Computed values

aluminum orthotantalate in I4_1md, no. 109; r2SCAN; upper bound on the polarization switching barrier: 199 meV per atom; polar double-well depth (upper bound): 59.3 meV per atom; upper limit of the intrinsic coercive field: 103 MV/cm; energy of the nonpolar reference structure relative to the polar phase: 59.3 meV per atom
La4NS3Cl3 in P63mc; r2SCAN; upper bound on the polarization switching barrier: 172 meV per atom; polar double-well depth (upper bound): 172 meV per atom; energy of the nonpolar reference structure relative to the polar phase: 172 meV per atom